Simulation summary

Cr(110) on AlN(11−20) (wurtzite structure); r²SCAN+rVV10; spacing: 1.94 Å
Re (0001)/Ti-ended PbTiO$_{3}$ (100) interface; r²SCAN+rVV10; spacing: 2.14 Å